PBEsol predicts that AgBC₄PN₃ (space group R3m, rhombohedral) has a shear modulus (Hill average) of 4.00 GPa, a Young's modulus (Hill average) of 11.63 GPa, a highest zone-centre vibration of the computed cell of 2295 cm⁻¹, a Poisson's ratio (Hill average) of 0.454, a longitudinal speed of sound in a polycrystal of 4.879 km/s and a transverse speed of sound in a polycrystal of 1.416 km/s.
r2SCAN+rVV10 gives ordered ZrTe₀.₂₅S₂.₇₅ (space group Pm, monoclinic) a formation energy of -1.4 eV/atom.
r2SCAN predicts that H as an interstitial at the interface of TiN(001) on Si(001) (0.67×10¹⁴ per cm²) (remark: the contact is strongly strained; an idealized interface; this method failed its lab check) has a segregation energy (from the interior of Si) of -1.81 eV and a segregation energy (from the interior of TiN) of -2.52 eV.
r2SCAN+rVV10 predicts that C13H14BrNO4 (space group C2) has a field gradient Vzz (N) of -3.18 ×10²¹ V/m², a field gradient's asymmetry (N) of 0.13, a quadrupole coupling size (N) of 1.57 MHz, a highest NQR line (N) of 1.23 MHz, a field gradient Vzz (Br) of 73.8 ×10²¹ V/m² and a field gradient's asymmetry (Br) of 0.07.
r2SCAN predicts that LaCo₄Ga (space group P6̄m2, hexagonal) has a quadrupole coupling size (Ga) of 29.2 MHz and a highest NQR line (Ga) of 14.6 MHz.
HSE06 + spin-orbit coupling gives mobile holes (h⁺) in Ca₃N₂ (space group C2/m, monoclinic) a Seebeck coefficient at 600 K (doping 1e+18 per cm³) of 685 μV/K, a Seebeck coefficient at 600 K (doping 1e+19 per cm³) of 487 μV/K, a Seebeck coefficient at 600 K (doping 1e+20 per cm³) of 291 μV/K and a Seebeck coefficient at 600 K (doping 1e+21 per cm³) of 115 μV/K.
PBEsol predicts that Ca₂ZnH₃O₃F₃ (space group Cm, monoclinic) has a volume of 12 Å³/atom.
r2SCAN + spin-orbit coupling predicts that alpha-MoSi₂ (remark: The undoped crystal's own electrons and holes change the coefficient by 10 μV/K or more up to 10²¹ per cm³ at 300 K, up to 10²¹ at 600 K and up to 10²¹ at 900 K, and the second set's often at heavier doping and lower temperature too. Those values hang on the overlap, and on giving electrons and holes the same relaxation time. HSE06 gives these bands no gap) has a undoped conductivity over relaxation time (300 K) of 110 ×10¹⁸ per Ω m s, a undoped conductivity over relaxation time (600 K) of 110 ×10¹⁸ per Ω m s and a undoped conductivity over relaxation time (900 K) of 110 ×10¹⁸ per Ω m s.
PBE0 predicts that tetragonal PbTiO3 (space group P4mm) (on the r2SCAN structure) has a computed band gap of 3.8 eV.
r2SCAN+rVV10 predicts that tetragonal AlInP₂ (100) [zincblende (110)]/tetragonal InGaAs₂ (112) [zincblende (110)], fit 3 has a work of separation of 1.82 J/m², a shortest distance across of 2.39 Å and an interface dipole of 0.18 eV.
rev-vdW-DF2 gives gamma-H₄NI (remark: doubtful) a lattice constant c of 4.351 Å. Measurements on it find a = 6.19, c = 4.38 Å (γ (B25)).
r2SCAN gives the (001) face of Ti₂NbGa (space group Cmcm, orthorhombic) a work function of 4.3 eV.
r2SCAN gives Ga₃Rh₅O₁₂ (space group R3, rhombohedral) a shear modulus of 104 GPa and a Young's modulus of 273 GPa.
r2SCAN+rVV10 gives C₁₂H₁₀CuN₄O₁₁ (space group P1̄, triclinic) a volume of 10 Å³/atom.
r2SCAN+rVV10 with HSE06 band edges gives an interstitial hydrogen atom (Hᵢ) in ordered AgIn₀.₅Ga₀.₅Se₂ (space group I4̄, tetragonal) (in the growth that favours it most) (remark: further charges may be stable) a formation energy with Fermi level in mid gap of 1.36 eV.
r2SCAN + spin-orbit coupling predicts that mobile holes (h⁺) in RbAuF₆ (space group R3̄, rhombohedral) (remark: The holes are so heavy that they may hop rather than move in bands, which the calculation assumes) has a Seebeck coefficient at 300 K (doping 1e+18 per cm³) of 847 μV/K, a Seebeck coefficient at 300 K (doping 1e+19 per cm³) of 649 μV/K, a Seebeck coefficient at 300 K (doping 1e+20 per cm³) of 450 μV/K and a Seebeck coefficient at 300 K (doping 1e+21 per cm³) of 249 μV/K.
HSE06 predicts that Fe₂VSe₄ (space group C2/m, monoclinic) has a computed least direct gap of 0.40 eV.
r2SCAN predicts that Nb15Ru (space group Pm-3m) has a shear modulus of 33.9 GPa, a Young's modulus of 95.7 GPa, a Poisson ratio of 0.41, a density of 8.78 g/cm³, a hydrostatic bulk modulus of 183 GPa and a universal anisotropy index of 2.0.
r2SCAN+U predicts that Sr₃CaMn₂FeO₁₀ (space group I4mm, tetragonal) has a states at the Fermi level of 0.12 per eV per atom.
r2SCAN shifted to the HSE06 gap gives Ag₂HgSiS₄ (space group I4̄2m, tetragonal) a computed onset above band gap of 0.21 eV, an onset of direct absorption at 10 per μm of 2.86 eV, a direct absorption at 589 nm of 2.8 per μm and an efficiency of an ideal solar cell 0.5 μm thick by direct absorption of 23.0 %.
r2SCAN+rVV10 predicts that P63/mmc Nd(0001) on Cmcm NaAlF4(010) (remark: this method failed a lab check: work of separation) has a work of separation of 0.330 J/m².
r2SCAN gives MnRh₃Zn₃ (space group R3̄m, rhombohedral) a magnetisation of 0.48 T and a spin polarisation at Fermi level of 35 %.
r2SCAN+rVV10 predicts that the (110) face of HfNiGe (space group F4̄3m, cubic) (10.2 Å film) has a work function of 4.2 eV.
r2SCAN+rVV10 with HSE06 band edges predicts that a silicon monovacancy (V_Si) in chalcopyrite ZnSiSb₂ (remark: further charges may be stable) has an emission width at 300 K (electron capture at charge -2) of 0.20 eV.